crystal, space group, functional, remark, result
AgNi2TeO6, P1, r²SCAN+U, -, total spin moment 1.0 μB per formula unit
V3Mn2Co, P4/mmm, r2SCAN meta-GGA, -, total spin moment 1.6 μB/formula unit
CdGeP2, Pna21, r²SCAN+D4, -, M_tot per f.u. 0.00 μB
YbAl2Ge2, P-3m1, r2SCAN meta-GGA, -, magnetic moment per formula unit 0.00 μB
NiPdTeO6, P42nm, r²SCAN+U, -, net moment per formula unit 0.00 μB
Ga3Al10O17, P-1, r2SCAN meta-GGA, -, magnetic moment per formula unit 0.00 μB
Cd2SnSe4, P-42m, r²SCAN+rVV10, -, total magnetic moment per formula unit 0.00 μB
KCa7YCu7F32, P2, r²SCAN+U, the magnetic order is undecided, total magnetic moment 1.00 μB per formula unit
NaAlSi2As4, I-4, r2SCAN meta-GGA, -, magnetic moment 0.00 μB/formula unit
MgV4O8, C2, r²SCAN+U, -, net magnetic moment 0.00 μB per formula unit
Ra2SmTaO6, Fm-3m, r2SCAN meta-GGA, 4f moments left out, total magnetic moment 0.00 μB/formula unit
Ca2La3H13, C2/m, r2SCAN meta-GGA, -, M_tot per f.u. 0.00 μB
AlCrV2O6, R3, r²SCAN+U, -, total magnetic moment 0.00 μB/formula unit
antifluorite Li2Te, -, r²SCAN+rVV10, -, net magnetic moment 0.00 μB per formula unit
ScHfCo2, P4/mmm, r2SCAN meta-GGA, -, total magnetic moment 1.15 μB per formula unit
VNb2S3Se3, P3m1, r²SCAN+rVV10, another spin order may be lower, net moment 1.20 μB/formula unit
Mg3In2S6, P-3m1, r2SCAN meta-GGA, -, total magnetic moment 0.00 μB/formula unit
Fe3Mn, R-3m, WC, another spin order may be lower, total spin moment per formula unit 6.72 μB
BiFeO3, R3m, HSE06 hybrid DFT, other calculations of this phase find no net moment, net magnetic moment 5.0 μB per formula unit
Li2ZnGeO4, I-42m, HSE06 hybrid DFT, -, net moment per formula unit 0.00 μB
InTe3, Cmcm, rev-vdW-DF2, -, magnetic moment per formula unit 0.00 μB
Sr2Pt4SbAs2, I-4m2, r2SCAN meta-GGA, -, magnetic moment per formula unit 0.00 μB
Hg3CdTe4, P-43m, r2SCAN meta-GGA, -, net magnetisation 0.00 μB per formula unit
Ta5As4, I4/m, r²SCAN+rVV10, -, net magnetic moment 0.00 μB per formula unit
CaFe2O4, C2221, r²SCAN+U, -, net moment 0.00 μB/formula unit
Pd5Pb4, P-3m1, r²SCAN+rVV10, -, total spin moment 0.00 μB per formula unit
Mn2Pd2H, Cmce, r2SCAN meta-GGA, -, net magnetic moment 0.00 μB per formula unit
Ba2GdSbO6 double perovskite, -, r2SCAN meta-GGA, other calculations of this phase find no net moment, total magnetic moment 7.0 μB per formula unit
Cu3ZrO4, P1, r2SCAN meta-GGA, -, magnetic moment 0.2 μB/formula unit
CsGdO2, R-3m, r2SCAN meta-GGA, -, total spin moment 0.00 μB per formula unit
Li6Zn2In4Ga8Se12S5, P-3m1, r²SCAN+rVV10, -, magnetic moment 0.00 μB per formula unit
Rb3Cr(OH)6, R-3c, r²SCAN+U, -, magnetic moment per formula unit 0.00 μB